Q: What does HSE06 give for a fluorine atom occupying an oxygen lattice site (F_O) in tetragonal Hf2Ba3O7 (I4/mmm) (site 4e at 0 0 0.31)?
A: The (1+/0) donor level above the valence band is 5.19 eV and the (1+/0) donor level below the conduction band is 0.00 eV.

Q: What does r²SCAN give for trigonal NbTiP2 (P-3m1)?
A: The titanium electric field gradient (Vzz) is -3.83 ×10²¹ V/m², the η of the EFG at Ti is 0.00, the magnitude of the Ti quadrupole coupling constant is 22.9 MHz, the highest Ti NQR frequency is 4.91 MHz, the niobium electric field gradient (Vzz) is -8.53 ×10²¹ V/m² and the η of the EFG at Nb is 0.00.

Task: estimate the r²SCAN+U result for trigonal InMnBiO6 (P-31c).
Answer: energy above the ground-state hull 58 meV/atom, density 7.38 g/cm^3 and energy of formation including the spin-orbit interaction -1.459 eV per atom

Task: estimate the r²SCAN with hybrid band edges result for a film of amorphous AlTaO4 on GaN (remark: a learned potential made the glass; this method failed a lab check: barrier for electrons).
Answer: CBO (AlTaO4 minus GaN) 1.95 eV

Task: estimate the r²SCAN+rVV10 result for Ag2InAs (P21).
Answer: net magnetic moment μ 0.00 μB/atom

Q: What does HSE06 give for triclinic ZnIBr2 (P1)?
A: The calculated energy gap is 2.88 eV.

Task: estimate the r²SCAN with HSE06 band edges result for a lithium atom occupying a zinc lattice site (Li_Zn) in triclinic SnZnCu2Se3S (P1).
Answer: (0/1-) acceptor level above the valence band 0.03 eV and (0/1-) acceptor level below the conduction band 0.87 eV

Q: What does GGA-PBEsol give for Cs3TaO2S2 (Imm2) (remark: doubtful)?
A: The hole effective mass (harmonic mean over directions) is 2.785 m0.

Task: estimate the a dielectric-dependent hybrid + spin-orbit coupling result for the Y0.5La0.5LuO3/SrHfO3 interface, (001) orientation, at the in-plane lattice constant of BaSnO3 (remark: this method failed a lab check: barrier for electrons).
Answer: conduction-band edge of SrHfO3 above that of Y0.5La0.5LuO3 -0.912 eV

Q: What does r²SCAN give for tetragonal Ca3Rb4F10 (I4/mmm)?
A: The E_f is -3.63 eV per atom.

Task: estimate the r²SCAN+rVV10 result for orthorhombic Bi2LiRbSe4 (Cmcm).
Answer: energy above the ground-state hull 16 meV/atom, cohesive energy Ec 3.15 eV per atom, density 6.08 g/cm^3 and energy of formation including the spin-orbit interaction -0.785 eV per atom

Task: estimate the vdW-DF-C09 result for a (11-20) slab of hexagonal Ni5Pd (P-6m2) (6.3 Å film).
Answer: density of states N(E) averaged over approximately EF ± 0.2 eV 1.819 states/eV per atom, spin polarization P close to the Fermi level -76.80 % and largest single-site spin moment (m_max) 0.796 μB

Q: What does BEEF-vdW give for monoclinic Nb10Ta (C2/m)?
A: The calculated energy gap is 0.00 eV.

Task: estimate the r²SCAN+rVV10 with HSE06 band edges result for antisite tin on the strontium sublattice (Sn_Sr) in orthorhombic SnSr2S4 (Ama2) (site 4b at 0.25 0.19 0.46, in the growth that favours it most) (remark: further charges may be stable).
Answer: formation energy for EF in the middle of the band gap 0.41 eV

Q: What does HSE06 give for rhombohedral Ga2Sm2Te (R-3m) (remark: 4f levels left out)?
A: The calculated energy gap is 0.00 eV.

Q: What does rSCAN give for bcc argon (Im-3m)?
A: The me* is 0.61 m0.
In the lab, Ar (solid, Fm-3m) shows an electron mass of 0.45 m_e (from Wannier series of methyl iodide impurity, impurity absorption spectra).

Task: estimate the r²SCAN with HSE06 band edges result for a scandium atom occupying a magnesium lattice site (Sc_Mg) in tetragonal Al2MgSiN4 (I-42m) (in the growth that favours it most) (remark: further charges may be stable).
Answer: formation energy at the VBM for charge state +1 -2.23 eV and formation energy at the VBM for charge state 0 1.82 eV

Task: estimate the HSE06 result for orthorhombic Ga2SiO4F2 (Pnma).
Answer: calculated minimum direct energy gap 6.13 eV and calculated band gap with SOC 6.13 eV

Task: estimate the r²SCAN result for tetragonal Pt3Ni4V (I4/mmm).
Answer: 11 component of the elastic stiffness tensor in Voigt notation 332 GPa, 12 component of the elastic stiffness tensor in Voigt notation 170 GPa, 13 component of the elastic stiffness tensor in Voigt notation 186 GPa, 33 component of the elastic stiffness tensor in Voigt notation 284 GPa, 44 component of the elastic stiffness tensor in Voigt notation 137 GPa and 66 component of the elastic stiffness tensor in Voigt notation 123 GPa

Task: estimate the r²SCAN+U+rVV10 result for Tl3Cr2Cl9 (P63/mmc).
Answer: net magnetic moment μ 0.00 μB/atom

Q: What does r²SCAN give for orthorhombic RhNiNb (Amm2)?
A: The interband contribution to ε2 at 0.5 eV is 64, the interband contribution to ε2 at 0.75 eV is 56, the interband contribution to ε2 at 1 eV is 42, the interband contribution to ε2 at 1.25 eV is 34, the interband contribution to ε2 at 1.5 eV is 36 and the interband contribution to ε2 at 2 eV is 32.

Q: What does r²SCAN with HSE06 band edges give for interstitial Li in Li3NbO4 (I-43m) (in the growth that favours it most) (remark: further charges may be stable)?
A: The formation energy at the VBM for charge state +1 is -3.04 eV, the formation energy at the VBM for charge state 0 is 1.53 eV and the formation energy at the VBM for charge state -1 is 7.13 eV.

Task: estimate the HSE06 + spin-orbit coupling result for monoclinic barium diselenide (C2/c).
Answer: intrinsic Seebeck coefficient along the direction of highest electrical conductivity at 900 K -813 μV/K and Seebeck coefficient S of the undoped material at 900 K along the axis of second-highest conductivity -653 μV/K

Task: estimate the r²SCAN+rVV10 result for tetragonal Au4BaSb4 (P4_2/n).
Answer: E_f -0.28 eV per atom